First-principles data

## tetragonal Sn₄AuRh₃La₂ in P-4m2, no. 115
r²SCAN results
interband imaginary permittivity ε″ at 0.5 eV: 79
interband imaginary permittivity ε″ at 0.75 eV: 42
interband imaginary permittivity ε″ at 1 eV: 25
interband imaginary permittivity ε″ at 1.25 eV: 16
interband imaginary permittivity ε″ at 1.5 eV: 13
interband imaginary permittivity ε″ at 2 eV: 12

## hexagonal RhAuO₂ in P6₃/mmc, no. 194
r²SCAN shifted to the HSE06 gap results
calculated onset energy in excess of the band gap Eg: 0.84 eV
direct-transition absorption onset at α = 10 × 10⁴ cm⁻¹: 2.65 eV
direct contribution to the absorption coefficient at 589 nm: 0.00 per μm
photovoltaic efficiency limit of a 0.5 μm film from direct optical transitions: 7.1 %

## orthorhombic V₃MgO₇ in Pnma, no. 62
r²SCAN+U results
me* along c: 14 mₑ
electron effective mass along b: 19 mₑ

## trigonal ZnMg₂F₆ in P-3m1, no. 164, at T = 300 K
r²SCAN results
phonon frequency below which 50% of the heat is carried for a grain size of 100 nm: 84 cm^-1
phonon frequency below which 90% of the heat is carried for a grain size of 100 nm: 239 cm^-1

## triclinic MoSe₆ICl₆ in P-1, no. 2
HSE06 results
calculated band gap: 0.89 eV

## monoclinic CoCu₂SiO₅ in C2/m, no. 12
r²SCAN+U and HSE06 results
optical dielectric constant: 3.60
ionic dielectric constant ε_ion: 4.75
optical refractive index: 1.90
birefringence Δn: 0.081
normal-incidence reflectivity from ε∞: 0.096
electronic contribution to the polarizability: 11.4 Å³ per formula unit

## tetragonal TlRbBr₂ in P4/mmm, no. 123
r²SCAN with spin–orbit coupling results
valence-band spin splitting: 0.00 meV
valence-band linear Rashba/Dresselhaus spin-splitting coefficient: 0.00 eV Å
energy separation of the spin-split conduction bands: 0.00 meV
SOC-induced spin-splitting parameter α (conduction band): 0.00 eV Å

## monoclinic C₂₀H₁₂F₄N₂ in P2₁/c, no. 14
r²SCAN+rVV10 results
EFG Vzz (N): -8.90 ×10²¹ V/m²
EFG asymmetry parameter η at the N site: 0.10
size of the N NMR quadrupolar coupling CQ: 4.40 MHz
highest zero-field quadrupole resonance frequency of the N nuclei: 3.41 MHz

## tetragonal Ga₈W in I4/mmm, no. 139
r²SCAN results
mean density of states in a window of roughly ±0.2 eV centred on EF: 0.457 states/eV per atom

## triclinic C₁₈H₁₂N₂O₄ in P-1, no. 2
r²SCAN+rVV10 results
stiffness matrix element C11: 18.5 GPa
stiffness matrix element C12: 6.2 GPa
stiffness matrix element C13: 9.0 GPa
stiffness matrix element C22: 13.2 GPa
stiffness matrix element C23: 5.4 GPa
stiffness matrix element C33: 59.1 GPa

## Sn3O4 in P21/c
rev-vdW-DF2 results
mean atomic volume: 16.8 Å^3/atom

## tetragonal RuScLa in P4/nmm, no. 129
r²SCAN results
Re(ε) at 633 nm: 2.3
imaginary part of the dielectric function at 633 nm: 26